Computed values

Task: estimate the r2SCAN meta-GGA result for Mn1 N3 Sr2 [#63].
Answer: volume of the unit cell 388.1 Å³, number of formula units Z 4 and volume per atom 16.17 Å³

Q: What does DFT (PBEsol) give for Al1 W1 [#129]?
A: The volume of the unit cell (Z = 2) is 60.86 Å³.

Task: estimate the HSE06 hybrid DFT result for scheelite-type TlReO$_4$.
Answer: volume of the unit cell 468.0 Å³, number of formula units Z 4 and volume per atom 19.50 Å³

Q: What does rVV10 give for BiSbTe5 [Cm]?
A: The volume of the unit cell (Z = 2) is 522.0 Å³.

Task: estimate the r2SCAN+U+rVV10 result for Ga2 I8 Mn1 [#12].
Answer: volume of the unit cell (22 atoms) 858.2 Å³ and volume per atom 39.01 Å³

Q: What does HSE06 hybrid DFT give for Cu2 Ir2 Pt1 [#12]?
A: The volume of the unit cell (10 atoms) is 135.8 Å³ and the volume per atom is 13.58 Å³.

Task: estimate the BLYP+D3 result for Ag2 Al1 Cd1 Ga1 S8 Zn3 [#1].
Answer: volume of the unit cell (16 atoms) 336.4 Å³

Task: estimate the DFT (PBEsol) result for Ba9Ga4 [I4/m].
Answer: volume of the unit cell (Z = 2) 999.9 Å³

Task: estimate the r2SCAN meta-GGA result for ceria (CeO$_2$) [#225].
Answer: volume of the unit cell (12 atoms) 160.7 Å³

Q: What does DFT (PBE) give for Ba1 O4 Rh1 Sr1 [#107] (remark: doubtful)?
A: The volume of the unit cell (Z = 2) is 209.0 Å³.

Task: estimate the r2SCAN meta-GGA result for Cu2 Fe1 Ge1 Te4 [#121].
Answer: volume of the unit cell (Z = 2) 431.8 Å³

Q: What does DFT (PBE) give for PbAl2TiO6 [R32]?
A: The volume of the unit cell (hexagonal axes) is 319.4 Å³ and the number of formula units Z is 3.

Q: What does r2SCAN+rVV10 give for Mo1 Ti1 [#67]?
A: The volume of the unit cell (Z = 4) is 128.7 Å³.

Q: What does r2SCAN meta-GGA give for Cu2 K1 P1 Se4 [#23]?
A: The volume of the unit cell is 407.3 Å³ and the number of formula units Z is 2.

Q: What does r2SCAN meta-GGA give for Cu4 Ti5 [#139]?
A: The volume of the unit cell is 260.1 Å³ and the number of atoms in the cell is 18.

Q: What does HSE06 hybrid DFT give for Ta2VCo2Ru [C2/m]?
A: The volume of the unit cell is 162.6 Å³, the number of formula units Z is 2 and the volume per atom is 13.55 Å³.